DFT results

With PET-OMat-S (machine-learned potential), we obtain for rhombohedral Zn₇S₅SeTe [R3m, No. 160] a cell volume V (hexagonal axes, Z = 3) of 920.7 Å³. Calculations on cubic copper (Cu) [Fm-3m, No. 225] with PBE yield a cell volume V of 47.39 Å³ and a number of atoms in the cell of 4. With BEEF-vdW, we obtain for monoclinic Ge₂SO₃ [Cm, No. 8] a cell volume V of 354.8 Å³ and a number of formula units Z of 4. With HSE06, we obtain for monoclinic CaAg₂P [Cm, No. 8] a cell volume V (Z = 2) of 182.1 Å³ and a volume per atom of 22.77 Å³. With PBEsol, we obtain for orthorhombic SrInGaO₄ [Imma, No. 74] a cell volume V (Z = 4) of 386.5 Å³. With r2SCAN+rVV10, we obtain for Li2Ba5Sr4 [Pbam] a cell volume V of 1206 Å³ and a number of formula units Z of 2. With r2SCAN+U, we obtain for Li4FeO5 [P-1] a cell volume V of 166.8 Å³, a number of atoms in the cell of 20 and a volume per atom of 8.340 Å³. With r2SCAN, we obtain for orthorhombic La₃PdAu₂Hg₂In [Amm2, No. 38] a cell volume V (18 atoms) of 446.8 Å³. Calculations on tetragonal Ag₂MgTe₂ [P4₂/nmc, No. 137] with r2SCAN+rVV10 yield a cell volume V of 279.7 Å³, a number of formula units Z of 2 and a volume per atom of 27.97 Å³. With r2SCAN, we obtain for hexagonal LaZnSi [P-6m2, No. 187] a cell volume V of 67.83 Å³ and a number of formula units Z of 1. With r2SCAN-L, we obtain for cubic V₂MoFe [Fm-3m, No. 225] a cell volume V of 208.0 Å³ and a number of formula units Z of 4. With r2SCAN+rVV10, we obtain for tetragonal TmAu₂ [I4/mmm, No. 139] a cell volume V of 117.9 Å³ and a number of formula units Z of 2.